Computed values

formula & space group & method & result \\
\hline
orthorhombic BaW$_{4}$N$_{6}$ & Pmm2 & r²SCAN & total magnetic moment 0.00 μB/formula unit \\
tetragonal Ba$_{2}$ZnGa$_{7}$ & P$\bar{4}$m2 & r²SCAN & total magnetization 0.00 μB per formula unit \\
hexagonal Ta$_{2}$Fe$_{3}$Ir & P6$_{3}$/mmc & r²SCAN & net magnetic moment 0.00 μB per formula unit \\
La2Ni2Sn3Sb & Pmma & r²SCAN & net magnetic moment 0.00 μB/formula unit \\